Cs2Be3Se4 in Ibam by r²SCAN => cell volume (36 atoms) 892.4 Å³
Nb3As2Te in P-6m2 by r²SCAN => cell volume 113.4 Å³, number of formula units Z 1
zirconium(IV) silicate (ZrSiO4) in Cmmm by rigid-ion Morse (force field) => cell volume (12 atoms) 126.2 Å³
SbBN2 in R3m by PET-OMAD-S (machine-learned potential) => cell volume (hexagonal axes, 12 atoms) 126.7 Å³
Ca-Y-Ti-Pt compound CaYTiPt2 in I-4m2 by HSE06 => cell volume (Z = 2) 229.4 Å³, volume per atom 22.94 Å³
AcPaC2 in R-3m by r2SCAN+rVV10 => cell volume (hexagonal axes) 229.4 Å³, number of atoms in the cell 12
TiZrC2 in P4/mmm by PBE => cell volume 46.95 Å³, number of formula units Z 1
D022 VPt3 by MEAM (force field) => cell volume (Z = 2) 115.9 Å³
silver iron fluoride (AgFe2F8) in C2/m by r2SCAN+U => cell volume (Z = 2) 273.7 Å³
Fe-Al compound FeAl5 in Pmma by r²SCAN => cell volume (Z = 2) 176.6 Å³
ordered K2Na0.5Li0.5BP2 in Cm by r²SCAN => cell volume (24 atoms) 619.7 Å³
La-Mg-Zn compound La3Mg7Zn4 in C2/m by r²SCAN => cell volume (Z = 2) 663.9 Å³, volume per atom 23.71 Å³
K2TeBr4I2 in C2/m by MACE-MPA-0 (machine-learned potential) => cell volume (Z = 2) 744.9 Å³, volume per atom 41.38 Å³
Sc-Pb compound Sc5Pb3 in P63/mcm by PBE => cell volume (16 atoms) 393.4 Å³
Pb3Si2C3 in Fmm2 by HSE06 => cell volume (32 atoms) 623.1 Å³
GeSe2O6 in P21/c by RPBE => cell volume 277.0 Å³, number of atoms in the cell 18, volume per atom 15.39 Å³